First-principles data

r²SCAN gives Ag2CaSe2 (P-3m1, no. 164) a heat capacity Cv at 50 K of 61.5 J/(mol K), a heat capacity Cv at 100 K of 99.0 J/(mol K), a heat capacity Cv at 200 K of 117.0 J/(mol K), a heat capacity Cv at 298 K of 121.0 J/(mol K), a heat capacity Cv at 600 K of 124.0 J/(mol K) and a heat capacity Cv at 1000 K of 124.5 J/(mol K).
r²SCAN gives Al3ClLi4O12Si3 (P-43n, no. 218) a vibrational contribution to the entropy at 50 K of 16 J/(mol K), a vibrational contribution to the entropy at 100 K of 71 J/(mol K), a vibrational contribution to the entropy at 200 K of 212 J/(mol K), a vibrational contribution to the entropy at 298 K of 343 J/(mol K), a vibrational contribution to the entropy at 600 K of 653 J/(mol K) and a vibrational contribution to the entropy at 1000 K of 922 J/(mol K).
r²SCAN gives CuPt2Zn6 (C2/m, no. 12) an energy above the hull (EAH) of 27 meV per atom, a cohesive energy of 3.04 eV per atom, a D(EF) of 0.26 per eV per atom, a band value of the electronic specific heat coefficient of 5.49 mJ/(mol K²), a crystallographic density Dx of 11.38 g/cm³ and an E_form (SOC) of -0.355 eV per atom.
r²SCAN predicts that Pd5CuAg2 (I4/mmm) has an energy above the hull (EAH) of 79 meV per atom, a cohesive energy of 3.76 eV per atom, a D(EF) of 0.74 per eV per atom, a band value of the electronic specific heat coefficient of 14.08 mJ/(mol K²) and a crystallographic density Dx of 11.07 g/cm³.
r²SCAN gives AuRhZnZr (I-4m2, no. 119) an energy above the hull (EAH) of 78 meV per atom, a cohesive energy of 4.61 eV per atom, a D(EF) of 0.19 per eV per atom, a band value of the electronic specific heat coefficient of 1.80 mJ/(mol K²), a crystallographic density Dx of 11.62 g/cm³ and an E_form (SOC) of -0.622 eV per atom.
PBEsol+DMFT gives a (11-20) thin film of AgInTi (around 9 Å in thickness) a linear specific heat coefficient γ of 8.916 mJ/(mol K²).
r²SCAN+rVV10 predicts that AsAuBa (P63/mmc, no. 194) has a vibrational contribution to the entropy at 50 K of 26.1 J/(mol K), a vibrational contribution to the entropy at 100 K of 63.0 J/(mol K), a vibrational contribution to the entropy at 200 K of 109.8 J/(mol K), a vibrational contribution to the entropy at 298 K of 138.9 J/(mol K), a vibrational contribution to the entropy at 600 K of 190.5 J/(mol K) and a vibrational contribution to the entropy at 1000 K of 228.6 J/(mol K).
r²SCAN gives Ni2SZr4 (C2/m, no. 12) an energy above the hull (EAH) of 45 meV per atom, a cohesive energy of 5.76 eV per atom, a D(EF) of 0.61 per eV per atom, a band value of the electronic specific heat coefficient of 10.15 mJ/(mol K²) and a crystallographic density Dx of 6.66 g/cm³.
r²SCAN gives LaCe2PbSn6 (Cmmm) an energy above the hull (EAH) of 18 meV per atom, a cohesive energy of 4.05 eV per atom, a D(EF) of 0.53 per eV per atom, a band value of the electronic specific heat coefficient of 12.5 mJ/(mol K²), a crystallographic density Dx of 7.84 g/cm³ and an E_form (SOC) of -0.624 eV per atom.
r²SCAN predicts that Pd5Ti3 (Ibam, no. 72) has an energy above the hull (EAH) of 3 meV per atom, a cohesive energy of 4.94 eV per atom, a D(EF) of 0.67 per eV per atom, a band value of the electronic specific heat coefficient of 12.64 mJ/(mol K²) and a crystallographic density Dx of 9.20 g/cm³.
r²SCAN gives CaZn3 (Pnma, no. 62) an energy above the hull (EAH) of 25 meV per atom, a cohesive energy of 1.89 eV per atom, a D(EF) of 0.42 per eV per atom, a band value of the electronic specific heat coefficient of 3.92 mJ/(mol K²) and a crystallographic density Dx of 5.22 g/cm³.
r²SCAN+rVV10 gives RbTbZnTe3 (Cmcm) a vibrational contribution to the entropy at 50 K of 55.2 J/(mol K), a vibrational contribution to the entropy at 100 K of 129.0 J/(mol K), a vibrational contribution to the entropy at 200 K of 222.6 J/(mol K), a vibrational contribution to the entropy at 298 K of 280.8 J/(mol K), a vibrational contribution to the entropy at 600 K of 384.0 J/(mol K) and a vibrational contribution to the entropy at 1000 K of 460.2 J/(mol K).
r²SCAN gives C4Hf3Mo (R-3m, no. 166) an energy above the hull (EAH) of 64 meV per atom, a cohesive energy of 7.70 eV per atom, a D(EF) of 0.21 per eV per atom, a band value of the electronic specific heat coefficient of 4.08 mJ/(mol K²), a crystallographic density Dx of 11.88 g/cm³ and an E_form (SOC) of -0.798 eV per atom.
r²SCAN gives a-Ni–B–P (48 at.% Ni, 29 at.% B and 23 at.% P) (remark: a learned potential made the glass) a total DOS at the Fermi level of 0.37 per eV per atom and a band-structure Sommerfeld coefficient γ_band of 1.06 ×10⁻⁴ k_B/K per atom.
PET-MAD, harmonic, on a structure that the potential relaxed and DFT didn't predicts that O6Sc2SnTi (P-3, no. 147) has an edge ratio ν_high/ν_low of the lowest-lying vibrational band gap predicted by an ML potential (1 for a gapless spectrum) of 1.01, a zero-point vibrational energy (ZPVE) from a machine-learning interatomic potential of 65.3 meV per atom and a harmonic lattice entropy at 298 K from ML force field phonons of 187 J/(mol K).
r²SCAN+U gives double perovskite CoO6Sr2U a heat capacity Cv at 50 K of 42 J/(mol K), a heat capacity Cv at 100 K of 106 J/(mol K), a heat capacity Cv at 200 K of 178 J/(mol K), a heat capacity Cv at 298 K of 209 J/(mol K), a heat capacity Cv at 600 K of 238 J/(mol K) and a heat capacity Cv at 1000 K of 245 J/(mol K).
r²SCAN+rVV10 gives CdCsH (Cmcm, no. 63) an energy above the hull (EAH) of 77 meV per atom, a cohesive energy of 1.63 eV per atom, a D(EF) of 0.17 per eV per atom, a band value of the electronic specific heat coefficient of 1.23 mJ/(mol K²) and a crystallographic density Dx of 4.75 g/cm³.
r²SCAN+rVV10 predicts that lead dithiocyanate (Pb(SCN)2) (C2/c, no. 15) has a heat capacity Cv at 50 K of 49.7 J/(mol K), a heat capacity Cv at 100 K of 84.7 J/(mol K), a heat capacity Cv at 200 K of 115.5 J/(mol K), a heat capacity Cv at 298 K of 131.6 J/(mol K), a heat capacity Cv at 600 K of 151.9 J/(mol K) and a heat capacity Cv at 1000 K of 163.1 J/(mol K).
PBEsol+DMFT predicts that Ta5Fe (P4/mmm) (-1.2% biaxial strain in the (100) plane) has a linear specific heat coefficient γ of 15.336 mJ/(mol K²).
As measured, WSe2 (P63/mmc) has a heat capacity of 72.6 J/(mol K) (298.15 K). r²SCAN+rVV10 predicts that tungsten(IV) selenide (WSe2) (P63mc, no. 186) has a heat capacity Cv at 50 K of 16.2 J/(mol K), a heat capacity Cv at 100 K of 42.0 J/(mol K), a heat capacity Cv at 200 K of 63.3 J/(mol K), a heat capacity Cv at 298 K of 69.3 J/(mol K), a heat capacity Cv at 600 K of 73.5 J/(mol K) and a heat capacity Cv at 1000 K of 74.4 J/(mol K).
PBEsol+DMFT gives Co12TaTi3 (Immm, no. 71) a linear specific heat coefficient γ of 130.70 mJ/(mol K²).
r²SCAN predicts that Ba2Ge6Pd (P-3m1, no. 164) has an energy above the hull (EAH) of 69 meV per atom, a cohesive energy of 3.96 eV per atom, a D(EF) of 0.26 per eV per atom, a band value of the electronic specific heat coefficient of 5.49 mJ/(mol K²) and a crystallographic density Dx of 6.20 g/cm³.
r²SCAN gives CuMgP (Pnma, no. 62) a crystal density (300 K) of 4.40 g/cm³, a bulk modulus K0 in the static approximation of 101 GPa, a bulk modulus (0 K) of 98 GPa, a bulk modulus (300 K) of 94 GPa, a constant-pressure heat capacity at 300 K of 70.8 J/(mol K) and a specific heat c at T = 300 K of 0.596 J/g·K.
PBEsol+DMFT predicts that NbO8TiW2 (Imm2, no. 44) has a linear specific heat coefficient γ of 17.77 mJ/(mol K²).